DFT results

Compound & Space group & Case & Method & H adsorption energy (BEEF-vdW) [eV] & BEEF-vdW-computed energy of adsorption for CO [eV] & ΔΔE_ads(H − CO) from DFT with BEEF-vdW [eV] \\
\hline
tetragonal cobalt aluminum germanide (Co₅Al₄Ge) & P4/mmm & (001) surface & BEEF-vdW, on RPBE's structures & 0.11 & -0.48 & 0.59 \\